Within r2SCAN with HSE06 band edges, an O vacancy defect ($\mathrm{Vac_{O}}$) in LaTa$_{3}$O$_{9}$ (P2$_{1}$/m) (crystallographic site 2e, x/a = 0.08, y/b = 0.25, z/c = 0.99) (remark: further charges may be stable; By its imaginary polar vibration the perfect crystal would distort at 0 K, and these numbers are for the undistorted form) is found to have a trap level E$_{t}$ − E$_{v}$ (+/2+) of 4.64 eV, a trap depth E$_{c}$ − E$_{t}$ (+/2+) of 0.01 eV, a trap level E$_{t}$ − E$_{v}$ (0/+) of 4.65 eV and a trap depth E$_{c}$ − E$_{t}$ (0/+) of 0.00 eV.
MgMnSe2 (R3m) was studied in r2SCAN+rVV10, where its highest phonon frequency ω$_{max}$ equals 327 cm-1, its highest LO phonon frequency at Γ equals 325 cm-1, its mean vibrational frequency equals 173 cm-1, its Debye temp. (from avg. phonon frequency) equals 331 K, its largest gap in the phonon spectrum equals 32 cm-1 and its ZPE equals 32.1 meV per atom.
Rb$_{2}$TlGaBr$_{4}$ (P2/m) was studied in r2SCAN+rVV10, where its avg. Bader charge (Rb) equals 0.83 e, its avg. Bader charge (Tl) equals 0.67 e, its avg. Bader charge (Ga) equals 0.68 e and its avg. Bader charge (Br) equals -0.75 e.
dinickel germanide (P4/nmm) was studied in r2SCAN meta-GGA (remark: metallic, and in good metals electrons carry most of the heat), where its ratio of bulk to shear moduli (K/G) equals 8.35, its longitudinal sound velocity v$_{L}$ equals 4.90 km/s, its transverse elastic wave velocity v$_{t}$ equals 1.58 km/s, its mean acoustic wave velocity equals 1.79 km/s, its θ$_{Debye}$ equals 233 K and its κ$_{min}$ equals 0.85 W m-1 K-1.
Free carriers (electrons) in Sr$_{2}$Sb$_{2}$O$_{2}$Se$_{3}$ (C2/m) was studied in r2SCAN + SOC (remark: The undoped crystal's own electrons and holes change the coefficient by 10 μV/K or more up to 10¹⁸ per cm³ at 900 K, and the second set's often at heavier doping and lower temperature too. Those values hang on the gap, and on giving electrons and holes the same relaxation time. r2SCAN usually makes a gap too narrow. HSE06 gives these bands a gap of 1.12 eV), where its peak thermoelectric power factor per relaxation time at 300 K equals 13 ×10¹⁰ W/(m K² s), its peak thermoelectric power factor per relaxation time at 600 K equals 36 ×10¹⁰ W/(m K² s) and its peak thermoelectric power factor per relaxation time at 900 K equals 59 ×10¹⁰ W/(m K² s).
Within r2SCAN meta-GGA, Mg$_{9}$Si$_{5}$ (R-3c) is found to have an electron DOS effective mass of 1.0 m₀, a CB effective density of states at 300 K of 2.6e+19 per cm³, an energy of the next conduction band above the lowest one of 0.21 eV, a hole effective mass m$_{h}$* of 0.27 m₀, a m$_{dh}$* of 0.80 m₀ and a N$_{v}$ at 300 K of 1.8e+19 per cm³.
YBiSb$_{2}$O$_{8}$ (P2/c) was studied in r2SCAN meta-GGA, where its ρ$_{calc}$ equals 7.13 g/cm3, its formation energy with respect to competing phases equals 58 meV per atom and its cohesive energy equals 4.87 eV/atom.
Zr$_{2}$NiRuSb$_{2}$ (I-42d) was studied in r2SCAN meta-GGA, where its electron–LO-phonon coupling constant α$_{e}$ equals 0.321, its stabilisation energy of the electron polaron equals 10 meV, its e⁻ polaron eff. mass equals 0.78 m₀, its Fröhlich electron-phonon coupling parameter for holes equals 0.283, its polaronic binding energy of a hole equals 9.0 meV and its effective mass of the hole polaron equals 0.61 m₀.
Nb$_{2}$Co$_{2}$AlSb (I-42d) (evaluated at temperature T = 600 K) was studied in r2SCAN meta-GGA, where its lattice contribution to the thermal conductivity equals 8.0 W m-1 K-1, its lattice thermal conductivity κ$_{pure}$ of isotopically pure material equals 8.0 W m-1 K-1, its phonon thermal conductivity for a grain size of 100 nm equals 5.6 W m-1 K-1, its lattice component of thermal diffusivity equals 3.3 mm²/s, its ρc_v equals 2.45 MJ/(m³ K) and its anharmonic phonon linewidth as a percentage of phonon frequency (weighted by heat capacity) equals 1.1.
gallium(III) fluoride (R-3c) was studied in r2SCAN+rVV10, where its total magnetic moment per atom equals 0.00 Bohr magnetons per atom.
Within r2SCAN meta-GGA, ZrNi2Al5 (I4/mmm) is found to have a magnitude of the Ni quadrupole coupling constant of 5.33 MHz and a highest-frequency Ni NQR line of 2.67 MHz.
A substitutional O impurity at the As site ($\mathrm{O_{As}}$) in zinc diarsenide (P4$_{3}$2$_{1}$2) (Wyck. 8b, frac. coords. 0.0 0.98 0.87) was studied in r2SCAN with HSE06 band edges, where its FWHM at 300 K of the luminescence from hole capture by a centre of charge -1 equals 0.31 eV.
a (010)-oriented Cd$_{2}$HgSe$_{2}$Te surface (Cm) (slab thickness = 11.0 Å) was studied in DFT-LDA (remark: doubtful: it includes the strain energy of another functional's geometry), where its surface energy per unit area equals 0.34 J/m^2.
Cu$_{3}$GaAl$_{2}$Se$_{6}$ (C2) was studied in r2SCAN meta-GGA, where its static relative permittivity equals 9.8.
Within r2SCAN meta-GGA, Th$_{3}$PaC$_{4}$ (R-3m) is found to have a total magnetic moment per atom of 0.00 Bohr magnetons per atom.
AgFeMo$_{2}$O$_{8}$ (C2/c) was studied in r2SCAN+U, where its m$_{h}$ at 2° to the (001) plane normal equals 15 m₀ and its hole mass 2° off the a-axis equals 29 m₀.
Within r2SCAN meta-GGA, Y$_{2}$InSi$_{2}$ (P4/mbm) is found to have a D(E$_{F}$) of 0.31 per eV per atom.
La$_{8}$As$_{3}$Te$_{4}$Se (R-3m) was studied in r2SCAN+rVV10, where its calculated band gap with SOC equals 0.00 eV.
A substitutional Br impurity at the Se site ($\mathrm{Br_{Se}}$) in Ga$_{2}$SbSe$_{4}$ (P4/nnc) was studied in DD-RSH-CAM, where its trap level E$_{t}$ − E$_{v}$ (3−/+) equals 1.94 eV and its trap depth E$_{c}$ − E$_{t}$ (3−/+) equals 0.76 eV.
Within r2SCAN meta-GGA, CmMnCo$_{2}$Sn$_{2}$ (P-3m1) is found to have a maximum atomic magnetic moment μ$_{max}$ of 7.01 Bohr magnetons, a μ$_{0M}$ of 0.13 T, a magnitude of the spin polarization at the Fermi level of 8 % and an energy change from FM to the most stable non-FM ordering of -34 meV per magnetic atom.
Within r2SCAN+rVV10, silicon(II) sulfide (Cmc2$_{1}$) (evaluated at temperature T = 300 K) is found to have a median mean free path of heat-carrying phonons of 22 nm, a κ-weighted median phonon speed of 3.9 km/s and a median heat-carrier lifetime of 5.1 ps.
CsRb$_{3}$Ag$_{2}$As$_{2}$ (Pm) was studied in r2SCAN+rVV10 shifted to the HSE06 gap, where its calculated absorption edge offset above E$_{g}$ equals 0.39 eV, its direct absorption onset at α = 10 μm⁻¹ equals 2.40 eV, its 589 nm absorption coefficient due to k-conserving transitions equals 2.4 per μm and its ideal solar cell efficiency η (thickness L = 0.5 μm, direct absorption) equals 19.6 %.
Within r2SCAN+rVV10, Fm-3m CoSi$_{2}$(111) on P6$_{2}$22 NbSi$_{2}$(0001) is found to have a work of separation of 3.07 J/m^2, a shortest interatomic distance across the interface of 2.32 angstrom and a Φ(CoSi$_{2}$) − Φ(NbSi$_{2}$) of 1.03 eV.
Within r2SCAN+rVV10, a random alloy of Cd0.75Mn0.25Se (F-43m) is found to have an E$_{f}$ of -0.76 eV/atom.
Within r2SCAN + SOC, holes in CaPdF4 (I4/mcm) (remark: The undoped crystal's own electrons and holes change the coefficient by 10 μV/K or more up to 10¹⁹ per cm³ at 900 K, and the second set's often at heavier doping and lower temperature too. Those values, of which some even have their sign reversed, hang on the gap, and on giving electrons and holes the same relaxation time. r2SCAN usually makes a gap too narrow. HSE06 gives these bands a gap of 3.42 eV; The holes are so heavy that they may hop rather than move in bands, which the calculation assumes) is found to have a peak thermoelectric power factor per relaxation time at 300 K of 7.3 ×10¹⁰ W/(m K² s), a peak thermoelectric power factor per relaxation time at 600 K of 4.9 ×10¹⁰ W/(m K² s) and a peak thermoelectric power factor per relaxation time at 900 K of 3.4 ×10¹⁰ W/(m K² s).
Within r2SCAN meta-GGA, vacancy-ordered double perovskite cesium hexabromostannate(IV) is found to have a static relative permittivity of 5.9.
CaAl$_{2}$C$_{2}$ (P-3m1) was studied in PET-MAD-S 1.6 (machine-learned potential), where its bulk modulus K equals 124 GPa.
Within r2SCAN meta-GGA, Sc$_{3}$AsSe$_{2}$ (R-3m) is found to have an atomic volume of 20.6 Å^3/atom.
Mg$_{5}$P$_{8}$ (C2/m) was studied in r2SCAN meta-GGA, where its energy above hull (E$_{hull}$) equals 77 meV per atom, its cohesive energy equals 3.26 eV/atom and its ρ$_{calc}$ equals 2.57 g/cm3.
A substitutional Cd impurity at the Sn site ($\mathrm{Cd_{Sn}}$) (site 1 of 3) in Fe$_{5}$Sn$_{7}$ (I4mm) (substitution level 1/21) was studied in r2SCAN meta-GGA, where its DOS within ~0.4 eV of E$_{F}$ equals 0.502 states/eV per atom, its spin polarization near E$_{F}$ equals -16.92 %, its total spin magnetic moment of the cell equals 36.67 Bohr magnetons and its largest on-site spin moment equals 2.741 Bohr magnetons.
SrAg$_{2}$GeO$_{4}$ (I222) was studied in r2SCAN meta-GGA, where its d$_{NN}$(Ge–O) equals 1.77 angstrom, its d$_{NN}$(Ag–O) equals 2.26 angstrom and its d$_{NN}$(Sr–O) equals 2.63 angstrom.
Within r2SCAN meta-GGA, a neutral Cl vacancy in CuGaCl4 (P-42c) (Cl-rich) is found to have a formation energy before relaxation of 3.59 eV and a change in total magnetic moment of 1 Bohr magnetons.